{"formula": "La4Pd3Au intermetallic", "sg": "Pmm2", "xc": "r²SCAN", "hull distance [meV/atom]": 4, "cohesive energy [eV/atom]": 4.78, "N(E_F) [per eV per atom]": 0.81, "bare linear specific-heat coefficient γ_b [mJ/(mol K²)]": 15.20, "crystallographic density D_x [g/cc]": 8.49, "DFT+SOC formation energy [eV/atom]": -0.861}
{"formula": "bismuth indium telluride (BiIn3Te2)", "sg": "I4/mmm", "xc": "r2SCAN+rVV10", "hull distance [meV/atom]": 30, "cohesive energy [eV/atom]": 2.86, "N(E_F) [per eV per atom]": 0.33, "bare linear specific-heat coefficient γ_b [mJ/(mol K²)]": 4.74, "crystallographic density D_x [g/cc]": 7.51, "DFT+SOC formation energy [eV/atom]": -0.273}
{"formula": "thorium plutonium telluride (ThPuTe6)", "sg": "Amm2", "xc": "r2SCAN+rVV10", "hull distance [meV/atom]": 12, "cohesive energy [eV/atom]": 4.17, "N(E_F) [per eV per atom]": 0.35, "bare linear specific-heat coefficient γ_b [mJ/(mol K²)]": 6.56, "crystallographic density D_x [g/cc]": 8.26, "DFT+SOC formation energy [eV/atom]": -1.025}
{"formula": "Sc8FeCo2", "sg": "C2/m", "xc": "r²SCAN", "hull distance [meV/atom]": 88, "cohesive energy [eV/atom]": 4.26, "N(E_F) [per eV per atom]": 1.09, "bare linear specific-heat coefficient γ_b [mJ/(mol K²)]": 28.3, "crystallographic density D_x [g/cc]": 4.18}
{"formula": "Nb2Mn3Si", "sg": "P63/mmc", "xc": "r²SCAN", "hull distance [meV/atom]": 21, "cohesive energy [eV/atom]": 4.85, "N(E_F) [per eV per atom]": 0.83, "bare linear specific-heat coefficient γ_b [mJ/(mol K²)]": 11.76, "crystallographic density D_x [g/cc]": 7.67}
{"formula": "PtCu2Zn6", "sg": "P-3m1", "xc": "r²SCAN", "hull distance [meV/atom]": 72, "cohesive energy [eV/atom]": 2.67, "N(E_F) [per eV per atom]": 0.19, "bare linear specific-heat coefficient γ_b [mJ/(mol K²)]": 3.96, "crystallographic density D_x [g/cc]": 9.84, "DFT+SOC formation energy [eV/atom]": -0.185}
{"formula": "Sc5As2P2", "sg": "Cmce", "xc": "r²SCAN", "hull distance [meV/atom]": 62, "cohesive energy [eV/atom]": 5.07, "N(E_F) [per eV per atom]": 0.72, "bare linear specific-heat coefficient γ_b [mJ/(mol K²)]": 15.21, "crystallographic density D_x [g/cc]": 4.27}
{"formula": "Ca5PtGa2 intermetallic", "sg": "I4/mcm", "xc": "r²SCAN", "hull distance [meV/atom]": 78, "cohesive energy [eV/atom]": 3.25, "N(E_F) [per eV per atom]": 0.67, "bare linear specific-heat coefficient γ_b [mJ/(mol K²)]": 12.64, "crystallographic density D_x [g/cc]": 4.07, "DFT+SOC formation energy [eV/atom]": -0.514}
{"formula": "zirconium zinc oxide (Zr4ZnO2)", "sg": "Cmcm", "xc": "r²SCAN", "hull distance [meV/atom]": 83, "cohesive energy [eV/atom]": 5.97, "N(E_F) [per eV per atom]": 0.40, "bare linear specific-heat coefficient γ_b [mJ/(mol K²)]": 6.58, "crystallographic density D_x [g/cc]": 7.10}
{"formula": "Ba3Rh4Sn4 intermetallic", "sg": "I-43m", "xc": "r²SCAN", "hull distance [meV/atom]": 3, "cohesive energy [eV/atom]": 4.39, "N(E_F) [per eV per atom]": 0.51, "bare linear specific-heat coefficient γ_b [mJ/(mol K²)]": 13.3, "crystallographic density D_x [g/cc]": 7.65, "DFT+SOC formation energy [eV/atom]": -0.667}
{"formula": "molybdenum manganese aluminum carbide (Mo4Mn2Al3C3)", "sg": "C2/c", "xc": "r²SCAN", "hull distance [meV/atom]": 83, "cohesive energy [eV/atom]": 5.37, "N(E_F) [per eV per atom]": 0.49, "bare linear specific-heat coefficient γ_b [mJ/(mol K²)]": 13.8, "crystallographic density D_x [g/cc]": 6.62}
{"formula": "Zr5Al intermetallic", "sg": "Cmmm", "xc": "r²SCAN", "hull distance [meV/atom]": 37, "cohesive energy [eV/atom]": 5.51, "N(E_F) [per eV per atom]": 1.12, "bare linear specific-heat coefficient γ_b [mJ/(mol K²)]": 15.90, "crystallographic density D_x [g/cc]": 6.12}